DFT results

We ran r2SCAN on Rh4Pt3Cu (#12) and found that its absorption cross section per particle volume (C_abs/V) for a small sphere immersed in water, 400 to 700 nm is 9.0 μm²/μm³ and its absorption cross section per particle volume (C_abs/V) for a small sphere immersed in water, 700 to 1350 nm is 1.6 μm²/μm³.
When HgSO4 (#31) is calculated with r2SCAN, the Pugh ratio (K/G) is 3.37, the longitudinal sound velocity v_L is 3.94 km/s, the S-wave velocity V_S is 1.82 km/s, the average speed of sound is 2.05 km/s, the Debye temperature T_D is 260 K and the minimum phonon thermal conductivity is 0.77 W/mK.
We ran HSE06 on the (10-11) surface of HfV6Ge6 (P6/mmm) (7.8 Å film) and found that its theoretical energy gap is 0.00 eV.
When Sb4S3 (#62) is calculated with r2SCAN (remark: with a line 100% as strong at 338 cm⁻¹), the frequency of the most intense infrared-active mode is 288 cm⁻¹.